First-principles data

With r²SCAN, we obtain for Ti₄MnIr₃ (space group No. 139) an atomic volume of 14.4 A^3/atom.
Calculations on K₂PbCl₄ (space group No. 12) with PBEsol yield a mass per unit volume of 3.297 g/cc, an average nearest-neighbor distance ⟨d_NN⟩ of 2.944 angstrom, a unit-cell edge length a of 14.10 angstrom, a b of 4.118 angstrom, a c-axis length of 8.682 angstrom and a cell angle beta (conventional cell) of 121.4 degrees.
With r²SCAN+rVV10 with HSE06 band edges, we obtain for a vacant S site in CsKZrS₃ (space group No. 15) (Wyckoff site 4e at 0, 0.79, 0.25, growth conditions giving the lowest defect formation energy) (remark: further charges may be stable) a ΔH_f (E_F = E_VBM + E_g/2) of 0.34 eV.
Calculations on Ac₂ScInS₆ (space group No. 14) with r²SCAN yield a Sc 3d orbital occupancy per atom of 1.6, an In 5s orbital occupancy per atom of 0.8, an In 5s-band center vs. VBM (occupied states) of -6.32 eV, an In 5p orbital occupancy per atom of 1.5, an Ac 6d orbital occupancy per atom of 1.7 and an Ac 5f orbital occupancy per atom of 0.5.
With r²SCAN, we obtain for the (100) surface plane of YAlO₃ (space group No. 63) (top layer 2 O, then Y, from the bulk band edges) a surface ionization potential of 5.86 eV.
Calculations on SrCrF₆ (space group No. 225) with r²SCAN+SOC yield a net magnetic moment μ of 0.25 μB/atom.
With r²SCAN, we obtain for YPd₅Ag₂ (space group No. 139) an ε_2^inter(3 eV) of 14 and an ε_2^inter(5 eV) of 6.1.
Calculations on the (010) surface plane of Ga₄AlP₄Sb (space group No. 8) (film thickness 3.9 Å) with HISS+SOC yield a surface ionization potential of 6.15 eV.